DFT results

compound & symmetry & case & theory & Sb Mössbauer quadrupole coupling constant e²qQ [mm/s] & EFG Vzz (Sb) [×10²¹ V/m²] & asymmetry parameter η of the Sb EFG tensor \\
\hline
CdSnSbAs & Cc & 121Sb Mössbauer spectrum & r2SCAN+rVV10 & 10.93 & -24.9 & 0.66 \\